DFT results

With r2SCAN+rVV10, we obtain for a fcc Cu(110)/orthorhombic PtO2(100) stack, lattice match 2 (remark: this method failed a lab check: work of separation) a work of separation of 3.06 J/m².
Calculations on monoclinic yttrium niobate with r2SCAN meta-GGA yield a field gradient Vzz (Y) of 2.82 ×10²¹ V/m², a field gradient's asymmetry (Y) of 0.41, a field gradient Vzz (Nb) of -10.0 ×10²¹ V/m², a field gradient's asymmetry (Nb) of 0.48, a quadrupole coupling size (Nb) of 77.6 MHz and a highest NQR line (Nb) of 12.7 MHz.
With r2SCAN+rVV10, we obtain for Pbcn MgTe2O5(110) on P63/mmc WSe2(0001) a work of separation of 0.273 J/m², a shortest distance across of 3.11 Å and an interface dipole of 0.307 eV.
Calculations on A15 IrTi3 (+3.6% (001) biaxial strain) with r2SCAN meta-GGA yield a density of states within about 0.2 eV of the Fermi level of 1.037 states/eV per atom, an energy relative to the unstrained cell of 7.434 meV/atom and a mean in-plane stress, positive in tension of 3.280 GPa.
With r2SCAN+rVV10, we obtain for a hexagonal Ti2InN(0001)/B3 BeTe(110) stack a shortest distance across of 2.43 Å and an interface dipole of 0.899 eV.
With r2SCAN meta-GGA, we obtain for the (001) surface of Ce2CoIn8 (P4/mmm) (ending in CeIn over 2 In and, on the other side, ending in 2 In over CeIn) a mean surface energy of 0.92 J/m² and a mean tensile surface stress averaged over directions of 1.2 N/m.
With r2SCAN meta-GGA, we obtain for Sn-119 Mossbauer data on SnTiCa2Si2O10 (#2) an isomer shift against CaSnO3 or SnO2 (Sn) of -0.03 mm/s, a quadrupole splitting (Sn) of 1.21 mm/s, a field gradient Vzz (Sn) of -14.5 ×10²¹ V/m² and a field gradient's asymmetry (Sn) of 0.22.
With r2SCAN+rVV10, we obtain for C12H14Cl4CuF2N2 (P21/c) a bulk over shear modulus of 2.10, a longitudinal sound speed of 3.45 km/s, a transverse sound speed of 1.86 km/s, a mean sound speed of 2.08 km/s, a Debye temperature of 280 K and a minimum lattice thermal conductivity of 0.81 W/(m K).
With HSE06 hybrid DFT, we obtain for Eu on the Ca site in pyroxene ZnCaGe2O6 a transition level above valence band (+1/0) of 3.22 eV and a transition level below conduction band (+1/0) of 1.28 eV.
With r2SCAN+rVV10, we obtain for C9H9Br3N2O3 (P-1) a distance to the next valence band of 0.00 eV.
Calculations on VRuRhGe (I-4m2) with r2SCAN meta-GGA yield a formation energy of -0.43 eV per atom.
Calculations on Li4NiSeO6 (C2) with r2SCAN+U yield a magnetisation of 0.23 T.
Calculations on electrons in Ag3SnP7 (P21/m) with HSE06 + spin-orbit coupling yield a Seebeck coefficient at 600 K (doping 1e+18 per cm³) of -580 μV/K, a Seebeck coefficient at 600 K (doping 1e+19 per cm³) of -384 μV/K, a Seebeck coefficient at 600 K (doping 1e+20 per cm³) of -203 μV/K and a Seebeck coefficient at 600 K (doping 1e+21 per cm³) of -64 μV/K.
With r2SCAN meta-GGA, we obtain for Ga2CoMn3 (#65) a density of 7.37 g/cm³, an energy above competing phases of 15 meV/atom, a cohesive energy of 3.60 eV/atom and a states at Fermi level of 0.32 per eV per atom.
With r2SCAN meta-GGA, we obtain for the (103) face of AlMgCa6 (#139) (outermost layer a half layer of Mg, subsurface Ca) a tensile surface stress averaged over directions of 0.6 N/m.
With r2SCAN+rVV10, we obtain for Cu2HgSnTeSe3 (Cm) a states at the Fermi level per eV per atom of its element (Se 4p) of 0.017.
Calculations on Sn2Bi10Se9O12 (Cm) (far pair) with DFT-LDA yield a calculated widest gap near the Fermi level of 0.486 eV and a calculated gap between filled and empty levels of 0.486 eV.
With r2SCAN shifted to the HSE06 gap, we obtain for AgSO4 (P-1) a calculated onset above band gap of 0.02 eV, an onset of direct absorption at 10 per μm of 2.05 eV and an efficiency of an ideal solar cell 0.5 μm thick by direct absorption of 22.1 %.
With HSE06 hybrid DFT, we obtain for Al3Ga3N5P (#6) a calculated widest gap near the Fermi level of 0.629 eV and a calculated gap between filled and empty levels of 0.629 eV.
With r2SCAN meta-GGA, we obtain for rubidium difluorophosphate (RbPO2F2) (#62) a shear modulus of 8.5 GPa, a Young's modulus of 22.2 GPa, a Poisson ratio of 0.30, a density of 3.08 g/cm³, a hydrostatic bulk modulus of 17.1 GPa and a universal anisotropy index of 0.76.
Calculations on ordered Ba0.5Sr0.25Ca0.25O (#10) with r2SCAN meta-GGA yield an elastic constant (C46) of 2.2 GPa.
With GGA-PBEsol, we obtain for PdRb2F2IBr (#6) (remark: doubtful) a hole mass (harmonic mean over directions) of 1.313 m_e.
With r2SCAN meta-GGA, we obtain for Sn2VNb4 (#166) a permittivity at 633 nm (ε1) of 5.8 and a permittivity at 633 nm (ε2) of 27.
Calculations on HgTi (#129) with GGA-PBEsol yield a lowest optical phonon at the zone centre (negative if imaginary) of 39.21 cm⁻¹.